Calculated properties

Crystal; Space group; Method; Result
K3Sr2As3; I-42m; r2SCAN+rVV10; "unit cell volume 1018 Å³; number of formula units Z 4"
LiInS2; P3m1; DFT (LDA); unit cell volume (4 atoms) 87.05 Å³
Mg3POBr; R3m; DFT (r2SCAN); "unit cell volume (hexagonal axes) 325.3 Å³; number of atoms in the cell 18; volume per atom 18.07 Å³"
YZn4Ga; Cmmm; DFT (r2SCAN); unit cell volume (Z = 2) 201.9 Å³
BaV3O8; P21/m; DFT (r2SCAN); "unit cell volume 323.0 Å³; number of atoms in the cell 24"
TiNb2; Cmmm; DFT (r2SCAN); unit cell volume (Z = 4) 212.1 Å³
ZrSnSe3; Pnma; HSE06+D3; "unit cell volume 505.0 Å³; number of atoms in the cell 20; volume per atom 25.25 Å³"
Sc3WN4; P2/c; DFT (r2SCAN); "unit cell volume 173.9 Å³; number of atoms in the cell 16; volume per atom 10.87 Å³"
ordered Ge0.8Si0.2C; R3m; r2SCAN+rVV10; "unit cell volume (hexagonal axes) 376.4 Å³; number of atoms in the cell 30; volume per atom 12.55 Å³"
In4Si3GeO14; R-3m; SevenNet-0+D3(BJ) (machine-learned potential); unit cell volume (hexagonal axes, 66 atoms) 660.8 Å³
Pd2CuZn6; P-62m; MACE-MPA-0 (machine-learned potential); unit cell volume (Z = 1) 130.8 Å³
HoScSb2; R-3m; DFT-PBEsol; "unit cell volume (hexagonal axes) 318.7 Å³; number of atoms in the cell 12"
MnAs2O7; P-1; r2SCAN+U; unit cell volume (Z = 2) 264.2 Å³
NbTa2W8; C2/m; HISS; "unit cell volume 356.4 Å³; number of atoms in the cell 22"
ZnGeN2; P3m1; DFT (LDA); "unit cell volume 44.68 Å³; number of atoms in the cell 4"
NpRu2Si2; I4/mmm; SevenNet-0 (machine-learned potential); unit cell volume (Z = 2) 167.0 Å³
Pd2GeSi; P21; DFT (r2SCAN); "unit cell volume (8 atoms) 124.8 Å³; volume per atom 15.59 Å³"
Al5P2As2Sb; R3m; DFT-PBE; "unit cell volume (hexagonal axes) 709.5 Å³; number of atoms in the cell 30"
TiMoNiAu; P4mm; LAK; unit cell volume (4 atoms) 62.20 Å³
Na3LuBrCl5; P1; HISS; unit cell volume (Z = 1) 270.5 Å³
NaPbMnH6; F-43m; DFT (r2SCAN); "unit cell volume 385.3 Å³; number of formula units Z 4"
half-Heusler MnAuSb; -; DFT-PBEsol; unit cell volume (Z = 4) 254.6 Å³
Nb4N3; Fmmm; HSEsol; "unit cell volume (28 atoms) 321.3 Å³; volume per atom 11.48 Å³"
Zr4GeC3; P-43m; PET-MAD-S 1.6 (machine-learned potential); unit cell volume (8 atoms) 150.0 Å³
Ni2VSi; Fm-3m; DFT (r2SCAN); "unit cell volume 181.0 Å³; number of atoms in the cell 16"
LiSc2Mg2Ti2C; R-3m; DFT-PBEsol; unit cell volume (hexagonal axes, Z = 3) 446.4 Å³
BaHOBr; P63mc; MACE-MPA-0 (machine-learned potential); "unit cell volume 196.7 Å³; number of atoms in the cell 8"
Sr2Fe2O5; Ima2; r2SCAN+U; "unit cell volume 489.6 Å³; number of atoms in the cell 36"
Fe2AsI; P4mm; rev-vdW-DF2; unit cell volume (Z = 1) 78.97 Å³
Pb2ZrSnO6; Pmm2; DFT-PBEsol; "unit cell volume 140.6 Å³; number of atoms in the cell 10"
NaGeH; P21/m; AM05; "unit cell volume 106.5 Å³; number of atoms in the cell 6"
Pb4TiO6; Cc; hybrid DFT (HSE06); "unit cell volume 872.5 Å³; number of formula units Z 4"